DFT results

When MgMnGa4Se8 (P-4) is calculated with r2SCAN+rVV10, the total magnetic moment is 0.00 μB/formula unit.
We ran DFT (r2SCAN) on Al2Ge2O7 (P2/m) and found that its net moment is 0.00 μB/formula unit.
When BaNiO3 (Pm-3m) is calculated with PBEsol+U (remark: doubtful), the net moment per formula unit is 0.00 μB.
We ran DFT (r2SCAN) on VFe (Pm-3m) and found that its total magnetic moment is 0.8 μB/formula unit.
When Ni2O(PO4) (I41/amd) is calculated with r2SCAN+U, the net magnetic moment is 3.00 μB/formula unit.
When AlNbIrTe5 (P-1) is calculated with r2SCAN+rVV10, the total magnetic moment is 0.00 μB/formula unit.
When Fe2CoPt (P-6m2) is calculated with DFT (LDA) (remark: another spin order may be lower), the net magnetic moment is 6.99 μB per formula unit.
When TiMnTe4 (P-3m1) is calculated with vdW-DF-C09, the total spin moment is 2.98 μB/formula unit.